First-principles data

DFT-LDA gives bismuth on the tantalum site (site 1 of 2) in hexagonal O₁₁SrTa₄ in P6₃22 (1 in 8) a calculated largest gap near EF of 2.175 eV and a calculated energy of the lowest unoccupied state relative to the highest occupied state of 2.175 eV.
hybrid DFT (HSE06) predicts that monoclinic AlKMn₃O₈ in Cm has a size of the largest magnetic moment inside any manganese atomic sphere of 2.62 μ_B.
DFT (PBEsol) predicts that a neutral indium monovacancy in hexagonal In₂N₄NbTa in P6̄m2 (32-atom cell, from the pure elements) has a formation enthalpy of -1.15 eV.
hybrid DFT (HSE06) predicts that orthorhombic F₅GaPd in Immm has a calculated smallest valence-to-conduction band separation at the same k-point of 3.54 eV.
PET-OMAD-S (machine-learned potential) gives Ti4ZnGaN2 in P-6m2 (1 + 1 superlattice) a formation energy per atom of -1.27 eV per atom.
r²SCAN+rVV10 with HSE06 band edges gives Fm-3m Ag(110) on Pn-3m Ag2O(110) (remark: this method failed a lab check: a barrier's change between two metals on one substrate) a Schottky barrier to the conduction band of 0.252 eV and a Schottky barrier to the valence band of 0.779 eV.
DFT (r2SCAN) predicts that orthorhombic Ca₅Rh in Pnma has a 4d-projected electron count per Rh site in the occupied bands of 9.1 and an occupied Rh 4d band center relative to the Fermi level of -1.89 eV.
hybrid DFT (HSE06) predicts that Cu5O2(AsO4)2 in P-1 has a formation energy per atom of -0.97 eV per atom.
DD-RSH-CAM gives an oxygen monovacancy in ekanite (Ca₂O₂₀Si₈Th) (site 16k at 0.05 0.25 0.37) (remark: further charges may be stable) a (2+/0) level relative to the valence band maximum of 4.72 eV and a (2+/0) level's depth below the conduction band minimum of 4.65 eV.
PBEsol+DMFT predicts that rhombohedral AuIn₂Ni in R3m has a largest lasting magnetic moment of any d shell in the paramagnetic regime of 0.144 μ_B, a largest unscreened (instantaneous) d-shell local moment of 0.966 μ_B and a mass enhancement m*/m of 1.336.
r²SCAN+D3(BJ) gives a two-dimensional (2D) nanosheet of CdCl2-type Br₂Cd (5 layers) a cleaving energy of 0.20 J m-2.
r²SCAN+U predicts that Cs3UCl8 in P63mc has an average Bader charge of Cs of 0.88 e, an average Bader charge of U of 2.56 e and an average Bader charge of Cl of -0.65 e.
r²SCAN+rVV10 with HSE06 band edges predicts that Pnma ZrPtGe(001) on P63mc AlN(10-10) (remark: this method failed a lab check: a barrier's change between two metals on one substrate) has a Schottky barrier to the conduction band of 3.02 eV and a Schottky barrier to the valence band of 2.62 eV.
DFT (r2SCAN) gives monoclinic Au₂Fe₂Pd₅ in C2/m a shear modulus G of 49.4 GPa, a Young modulus of 135 GPa, a Poisson's ratio ν of 0.37, a mass per unit volume of 12.7 g/cm³, a hydrostatic bulk modulus of 171 GPa and an AU of 1.4.
r²SCAN + SOC predicts that valence-band holes in triclinic Bi₆O₁₈TeTi₃ in P1 (remark: The holes are so heavy that they may hop rather than move in bands, which the calculation assumes) has a S (300 K, doping 1e+18 cm⁻³) of 754 μV K⁻¹, a S (300 K, doping 1e+19 cm⁻³) of 556 μV K⁻¹, a S (300 K, doping 1e+20 cm⁻³) of 357 μV K⁻¹ and a S (300 K, doping 1e+21 cm⁻³) of 155 μV K⁻¹.
DFT (r2SCAN) predicts that hexagonal FePPd in P6̄2m has a mass per unit volume of 7.78 g/cm³, a crystal binding energy relative to isolated atoms of 4.28 eV per atom and a total DOS at the Fermi energy of 0.349 per eV per atom.
r²SCAN+rVV10 predicts that tetragonal NPtSbSr₂ in P4/mmm (remark: metallic, and in good metals electrons carry most of the heat) has a B/G ratio of 1.81, a longitudinal sound velocity of 4.22 km/s, a sound velocity vT (shear mode) of 2.38 km/s, an average acoustic velocity of 2.64 km/s, a Debye characteristic temperature of 272 K and a minimum lattice thermal conductivity of 0.60 W m-1 K-1.
r²SCAN + SOC predicts that holes in Li3PrBi2 in P-3m1 (remark: The undoped crystal's own electrons and holes change the coefficient by 10 μV/K or more up to 10²⁰ per cm³ at 300 K, up to 10²⁰ at 600 K and up to 10²⁰ at 900 K, and the second set's often at heavier doping and lower temperature too. Those values, of which some even have their sign reversed, hang on the overlap, and on giving electrons and holes the same relaxation time. r2SCAN can close a real gap. In the DFT code and without spin-orbit coupling, HSE06 gives these bands no gap) has a S (900 K, doping 1e+18 cm⁻³) of -23 μV K⁻¹, a S (900 K, doping 1e+19 cm⁻³) of -22 μV K⁻¹, a S (900 K, doping 1e+20 cm⁻³) of -10 μV K⁻¹ and a S (900 K, doping 1e+21 cm⁻³) of 50 μV K⁻¹.
DFT (r2SCAN) gives orthorhombic AgMg₅Sc₆ in Cmmm a stiffness coefficient c11 of 121 GPa, a stiffness coefficient c12 of 2.5 GPa, a stiffness coefficient c13 of 44.5 GPa, a stiffness coefficient c22 of 119 GPa, a stiffness coefficient c23 of 45.9 GPa and a stiffness coefficient c33 of 75.9 GPa.
r²SCAN+rVV10 predicts that rhombohedral Ag₂Br₆LiRh in R3 has an in-plane (ab) hole effective mass of 2.4 m₀ and a m*h,∥c of 1.8 m₀.
DFT (r2SCAN) gives monoclinic Cu₃Ni₂ in C2/m an avg. NN distance at the Ni site (12 neighbors) of 2.491 Å.
DFT (r2SCAN) predicts that tetragonal CNiPdY₂ in P4/mmm (remark: metallic, and in good metals electrons carry most of the heat) has a B/G ratio of 2.16, a longitudinal sound velocity of 5.38 km/s, a sound velocity vT (shear mode) of 2.88 km/s, an average acoustic velocity of 3.22 km/s, a Debye characteristic temperature of 367 K and a minimum lattice thermal conductivity of 0.91 W m-1 K-1.
DD-RSH-CAM predicts that cadmium on the arsenic site in CaAl2Si2-type As₂BaCd₂ (remark: further charges may be stable) has a (0/-) level relative to the valence band maximum of 0.93 eV and a (0/-) level's depth below the conduction band minimum of 0.11 eV.
DFT (r2SCAN) gives tetragonal BaMg₃Sr₂ in P4/mmm a spectral width of the indefinite-permittivity range of 0.00 eV and a mean imaginary dielectric constant ε₂ due to interband transitions at wavelengths of 800 to 2500 nm of 22.